Simulation summary

- Mo<sub>2</sub>Co<sub>4</sub>PtGeSi<sub>4</sub> [I4mm, #107]: PBEsol+DMFT maximum long-time d-shell magnetic moment in the paramagnetic phase 0.298 μB, max. d-shell μ<sub>inst</sub> 1.762 μB, m*/m<sub>band</sub> 1.338
- Co<sub>3</sub>Al<sub>2</sub>Ga [P-3m1, #164]: PET-OMAD-S (machine-learned potential) transverse sound velocity v<sub>t</sub> of the polycrystalline aggregate 3.633 km s⁻¹, Debye temperature (elastic) 536.6 K
- strontium zirconate [Pnma, #62]: BLYP calculated smallest direct band-gap energy E<sub>g</sub>,dir 3.74 eV
- C<sub>10</sub>H<sub>6</sub>Br<sub>2</sub>Cl<sub>2</sub>CuI<sub>2</sub>N<sub>2</sub> [C2/c, #15]: r2SCAN+rVV10 average Bader charge of Cl -0.63 e
- Hf2CoRhAs2 [Pm]: r²SCAN mean atomic volume 17.2 Å³ per atom
- Sc<sub>2</sub>FeCu [P4/mmm, #123]: r²SCAN density 5.17 g/cc
- C2/c BiO2(001) on C2/c BiVO4(11-1): r2SCAN+rVV10 ideal work of separation (W<sub>sep</sub>) 0.757 J m-2, shortest distance across the interface 2.19 Å, interface dipole potential step ΔV -0.122 eV
- wurtzite zinc oxide, point defect Ti<sub>Zn</sub>: HSE (remark: further charges may be stable) (2+/+) double donor level above the valence band 2.40 eV, (2+/+) double donor level below the conduction band 0.13 eV, (+/0) donor level below the conduction band 0.03 eV
- Ga4NAs2Sb [I-42m]: r²SCAN lowest ω<sub>opt</sub>(Γ) (< 0 if imaginary) 85.29 cm⁻¹, average lattice thermal conductivity at 300 K 20.26 W/(m·K), κ<sub>L</sub> perpendicular to c at 300 K 21.35 W/(m·K), c-axis lattice thermal conductivity at 300 K 18.10 W/(m·K), orientation-averaged phonon thermal conductivity at 300 K for isotopically pure material 20.74 W/(m·K)
- GaAl3N4 [Pmn21]: r²SCAN elastic stiffness C44 114 GPa, elastic stiffness C55 115 GPa, elastic stiffness C66 129 GPa
- BaZr<sub>2</sub>F<sub>11</sub> [Ibam, #72]: HSE calculated bandgap E<sub>g</sub> for a single spin orientation 8.53 eV
- Lu<sub>2</sub>Hf<sub>2</sub>Ti<sub>2</sub>Ga<sub>3</sub>N<sub>3</sub>(001) surface [Cmc2<sub>1</sub>, #36]: r²SCAN surface energy σ 2.04 J m-2
- C<sub>12</sub>H<sub>11</sub>NO<sub>2</sub> [P-1, #2]: HSE calculated smallest direct band-gap energy E<sub>g</sub>,dir 3.41 eV, calculated E<sub>g</sub>^SOC 3.28 eV
- La<sub>2</sub>YScO [P4/mmm, #123]: r2SCAN+rVV10 density of states at the Fermi energy 0.70 per eV per atom
- MgCd2HgS4 [Pm]: PET-MAD-S 1.6 (machine-learned potential) isotropic shear modulus μ (Hill approximation) 15.88 GPa, Hill Young's modulus E<sub>H</sub> 43.70 GPa, Voigt-Reuss-Hill Poisson ratio ν<sub>VRH</sub> 0.376, polycrystalline P-wave velocity 4.067 km s⁻¹, transverse sound velocity v<sub>t</sub> of the polycrystalline aggregate 1.814 km s⁻¹, Debye temperature (elastic) 208.8 K
- Zr<sub>2</sub>Ir(332) surface [I4/mcm, #140]: r²SCAN surface energy σ 1.94 J m-2
- CdBeTe<sub>2</sub> [Cm, #8], calculated at 600 K: r2SCAN+rVV10 κ<sub>lat</sub> (a axis) 2.1 W/(m·K), lattice contribution to the b-axis thermal conductivity 3.0 W/(m·K), c-axis lattice thermal conductivity 2.6 W/(m·K)
- Fe<sub>4</sub>O(PO<sub>4</sub>)<sub>2</sub>(100) surface [P2<sub>1</sub>/c, #14], top layer Fe, then O, O, FeO<sub>2</sub>, FeO<sub>2</sub>P, P, O and FeO: r2SCAN+U perpendicular relaxation of the outermost iron atoms away from the slab's central plane -0.61 Å
- La12SnGe5 [Immm]: r²SCAN principal component of the electric field gradient at the tin site 9.61 ×10²¹ V/m², EFG asymmetry parameter η at the Sn site 0.38
- lithium niobite [R3m, #160], point defect Vac<sub>Nb</sub>, optimal growth conditions for forming the defect: r2SCAN with HSE06 band edges formation energy at the VBM for charge state -3 5.39 eV
- α-silicon nitride [P31c, #159], neutral point defect Vac<sub>Si</sub>, Wyckoff position 6c at (0.08, 0.51, 0), Si-rich limit: r²SCAN E<sub>f</sub> 10.75 eV
- V<sub>2</sub>MnPd<sub>8</sub>(001) surface [C2/m, #12], 11.7 Å thin film: r²SCAN surface energy σ 1.92 J m-2
- PdSnS [P213]: r²SCAN frequency of the highest phonon mode 303 cm⁻¹, highest zone-centre LO frequency 296 cm⁻¹, mean vibrational frequency 180 cm⁻¹, first-moment Debye temperature 346 K, widest gap in the phonon density of states 40 cm⁻¹, E<sub>ZPE</sub> 33.5 meV atom⁻¹
- BaCaMgBr6 [P-31c]: r2SCAN+rVV10 electron DOS mass m<sub>de</sub> 0.40 m₀, conduction-band effective DOS at 300 K 6.5e+18 cm⁻³, CB1–CB2 separation 0.48 eV, hole mass 3.7 m₀, density of states effective mass of holes 9.7 m₀, effective density of states for holes at T = 300 K 7.6e+20 cm⁻³